Computed values

formula, symmetry, system, method, lattice thermal conductivity [W/(m K)], isotopically pure lattice thermal conductivity [W/(m K)], lattice thermal conductivity in 100 nm grains [W/(m K)], lattice thermal diffusivity [mm²/s], isochoric heat capacity [MJ/(m³ K)], heat capacity weighted anharmonic linewidth percent of frequency
TiOF2, C2221, at 300 K, r2SCAN+rVV10, 4.7, 4.7, 3.7, 1.8, 2.67, 2.9